{"formula": "Cu2HgBeO5", "sg": "Cmcm", "xc": "r2SCAN+rVV10", "cell volume V (Z = 4) [Å³]": 383.8, "volume per atom [Å³]": 10.66}